First-principles data

Within r2SCAN+U, the (10-1) face of monoclinic ferrous oxide in C2/c (FeO termination above FeO) is found to have an outer atoms move out from slab middle (O) of 0.00 Å and an outer atoms move out from slab middle (Fe) of -0.03 Å. Within r2SCAN, the (011) surface of CaYCuSe2S in Cmcm (ending in Cu over Se) is found to have an outer atoms move out from slab middle (Cu) of -0.33 Å. The (20-1) face of monoclinic Cs2PaF7 in C2/c (F termination above F) was studied in r2SCAN, where its outer atoms move out from slab middle (F) equals -0.30 Å. Within r2SCAN, the (100) face of orthorhombic Ca2ZrS4 in Pbam (S termination above S and Ca) is found to have an outer atoms move out from slab middle (S) of -0.10 Å. The (001) face of tetragonal Ba4Mo3O10 in I4/mmm (O termination above Ba) was studied in r2SCAN, where its outer atoms move out from slab middle (O) equals 0.00 Å. The (10-2) face of monoclinic YbCuGa3 in C2/m (YbCuGa3 termination above YbCuGa3) was studied in r2SCAN, where its outer atoms move out from slab middle (Cu) equals -0.02 Å and its outer atoms move out from slab middle (Yb) equals -0.12 Å. The (100) surface of HfFe2Si2 in Pbcm (ending in Si over Fe) was studied in r2SCAN, where its outer atoms move out from slab middle (Si) equals 0.06 Å. Within r2SCAN, the (0001) surface of Yb2Sn in P63/mmc (ending in half a plane of Yb over YbSn) is found to have an outer atoms move out from slab middle (Yb) of -0.08 Å. The (001) surface of PrGaO3 in Pnma (ending in 2 O over O) was studied in r2SCAN, where its outer atoms move out from slab middle (O) equals -0.24 Å. Within r2SCAN+rVV10, the (110) face of tetragonal In2SbP in I-42d (In termination above SbP) is found to have an outer atoms move out from slab middle (In) of -0.56 Å. The (10-1) face of monoclinic FeB4O7 in P2_1/m (O termination above B) was studied in r2SCAN+U, where its outer atoms move out from slab middle (O) equals 0.07 Å.